First-principles data

We ran DFT (LDA) on an isolated sheet of TaSe2 (tantalum diselenide) (space group P63/mmc, No. 194) (3-layer) and found that its cleavage energy E_cl is 0.24 J/m^2. We ran PBE+rVV10L on an isolated sheet of Mg1 P2 S6 Ti1 (space group C2, No. 5) (2-layer) (remark: not the ground state; doubtful: it includes the strain energy of another functional's geometry) and found that its cleavage energy E_cl is 0.21 J/m^2. We ran PBE+D3(BJ) on an isolated sheet of Bi4 Br1 Cl3 O4 (space group Amm2, No. 38) (2-layer) and found that its cleavage energy E_cl is 0.39 J/m^2. When a sheet of BiInSe3 (space group P21/m) (1 layer) is calculated with PBE+D3(BJ), the cleavage energy E_cl is 0.38 J/m^2. When an isolated sheet of Mo1 S1 Te1 (space group P-3m1, No. 164) (5-layer) is calculated with PET-OMat-S+D3(BJ) (machine-learned potential), the cleavage energy E_cl is 0.57 J/m^2. We ran optB88-vdW on an isolated sheet of 2H-tin(IV) sulfide (4-layer) and found that its cleavage energy E_cl is 0.39 J/m^2. We ran PBE+D3(BJ) on an isolated sheet of NbS2 (niobium disulphide) (space group P63/mmc, No. 194) (4-layer) and found that its cleavage energy E_cl is 0.63 J/m^2. We ran PBE+D3(BJ) on a sheet of InAlS3 (space group Cm) (3 layers) and found that its cleavage energy E_cl is 0.32 J/m^2. We ran r2SCAN+D3(BJ) on an isolated sheet of Mo1 S1 Se1 (space group P3m1, No. 156) (3-layer) and found that its cleavage energy E_cl is 0.49 J/m^2. When an isolated sheet of Sb2 Se1 Te2 (space group R3m, No. 160) (1L) is calculated with PBE+D3(BJ), the cleavage energy E_cl is 0.48 J/m^2. We ran DFT (LDA) on an isolated sheet of Ga1 In1 Se2 (space group P3m1, No. 156) (3-layer) and found that its cleavage energy E_cl is 0.16 J/m^2. When an isolated sheet of O6 Se1 Te1 (space group C2, No. 5) (2-layer) is calculated with r2SCAN+D3(BJ), the cleavage energy E_cl is 0.27 J/m^2. When an isolated sheet of orthorhombic germanium monosulfide (1L) is calculated with DFT (LDA) (remark: doubtful: it relaxed to a cell whose proportions differ from the given one's by over 8%), the cleavage energy E_cl is 0.60 J/m^2. When a sheet of Mo2SSe3 (space group P2/m) (2 layers) is calculated with PBE+D3(BJ), the cleavage energy E_cl is 0.58 J/m^2. When an isolated sheet of Mo2 S3 Se1 (space group Cm, No. 8) (2-layer) is calculated with PBE+D3(BJ), the cleavage energy E_cl is 0.54 J/m^2. We ran PBE+D3(BJ) on a sheet of Sn2SSe3 (space group Pm) (1 layer) and found that its cleavage energy E_cl is 0.35 J/m^2. We ran PBE+D3(BJ) on an isolated sheet of Mo1 Se4 W1 (space group C2/m, No. 12) (1L) and found that its cleavage energy E_cl is 0.57 J/m^2. When a sheet of Bi2Sb4Te9 (space group Cm) (2 layers) is calculated with r2SCAN+D3(BJ), the cleavage energy E_cl is 0.31 J/m^2. We ran rev-vdW-DF2 on an isolated sheet of 1T-iron(II) chloride (space group P-3m1, No. 164) (2-layer) and found that its cleavage energy E_cl is 0.25 J/m^2. When an isolated sheet of Bi2Te3 (bismuth(III) telluride) (space group R-3m, No. 166) (2-layer) is calculated with DFT (LDA), the cleavage energy E_cl is 0.32 J/m^2. We ran PET-MAD-S 1.6 (machine-learned potential) on an isolated sheet of F4 Ge1 Sn1 (space group P21, No. 4) (2-layer) (remark: doubtful: it includes the strain energy of another functional's geometry) and found that its cleavage energy E_cl is 0.18 J/m^2. We ran PET-OMat-S+D3(BJ) (machine-learned potential) on a sheet of Sb2Se2Te (space group R3m) (1 layer) and found that its cleavage energy E_cl is 0.40 J/m^2. We ran rev-vdW-DF2 on an isolated sheet of Ge1 S1 Se1 Sn1 (space group Pm, No. 6) (1L) and found that its cleavage energy E_cl is 0.56 J/m^2. When an isolated sheet of S1 Se1 Ti1 (space group P3m1, No. 156) (1L) is calculated with PBE+D3(BJ), the cleavage energy E_cl is 0.53 J/m^2. We ran SevenNet-0+D3(BJ) (machine-learned potential) on an isolated sheet of Cl2 N2 Nb1 Sb1 (space group R3m, No. 160) (2-layer) and found that its cleavage energy E_cl is 0.33 J/m^2. We ran PET-OMat-S+D3(BJ) (machine-learned potential) on an isolated sheet of S3 Sb4 Se1 Te2 (space group Pm, No. 6) (2-layer) and found that its cleavage energy E_cl is 0.35 J/m^2. We ran MACE-MPA-0+D3(BJ) (machine-learned potential) on an isolated sheet of Bi2 Sb2 Se3 Te3 (space group C2/m, No. 12) (2-layer) and found that its cleavage energy E_cl is 0.43 J/m^2. We ran rVV10 on an isolated sheet of Al1 B3 P4 (space group C2/m, No. 12) (2-layer) and found that its cleavage energy E_cl is 0.39 J/m^2. We ran rVV10 on an isolated sheet of CdCl2 (cadmium(II) chloride) (space group R-3m, No. 166) (3-layer) and found that its cleavage energy E_cl is 0.27 J/m^2. We ran rev-vdW-DF2 on a sheet of 2H-MoTe2 (space group P63/mmc) (2 layers) and found that its cleavage energy E_cl is 0.36 J/m^2. We ran MACE-MPA-0+D3(BJ) (machine-learned potential) on an isolated sheet of Ga1 Se1 Te1 Tl1 (space group R3m, No. 160) (2-layer) and found that its cleavage energy E_cl is 0.45 J/m^2. When an isolated sheet of hexagonal gallium(II) sulfide (2-layer) is calculated with DFT (LDA), the cleavage energy E_cl is 0.14 J/m^2.